First-principles data

| Formula | Space group | Case | Functional | Remark | Result |
|---|---|---|---|---|---|
| SrCo2P4 | I4/mmm | - | r²SCAN | - | average volume per atom 16.4 Å3/atom |
| intermetallic Ca₂NiRh | R3m | - | r2SCAN+rVV10 | - | bulk resistivity times mean free path along the axis where the product is largest 33.9 ×10⁻¹⁶ Ω m²; spin polarization of the current 12 % |
| (101̄0) intermetallic MgNi₂In surface | P6₃/mmc | 11.1 Å slab | LDA | - | surface formation energy 2.25 J m⁻² |
| CaIrPtGe₂ (calcium iridium platinum germanide) | P4/nmm | - | r²SCAN | - | reflectance at 450 nm 49 %; reflectance at 550 nm 53 %; reflectance at 633 nm 57 %; reflectance at 650 nm 58 % |
| intermetallic HfIr₄Zn₂Ga | P4/mmm | - | r²SCAN | - | unscreened Drude plasma energy 4.91 eV; smallest principal Drude plasma energy ħω_p 4.78 eV; lowest bulk plasmon energy 19.21 eV; solar absorptivity of the opaque material 48 %; visible light transmittance of a 10 nm film 24 %; width of the photon-energy range with hyperbolic dispersion 0.00 eV |
| ZnPtF₆ (zinc platinum fluoride) | R3̄ | In_Zn | r2SCAN with HSE06 band edges | further charges may be stable | transition level ε(+1/0) measured from the VBM 2.51 eV; transition level ε(+1/0) measured down from the CBM 1.85 eV |
| ZnCrP2O7 | P21/c | - | r2SCAN+U | - | average volume per atom 11.5 Å3/atom |
| Ir5Pt | P4/mmm | - | GAM | - | electronic DOS in a window of about ±0.2 eV centered on the Fermi energy 1.151 states/eV per atom |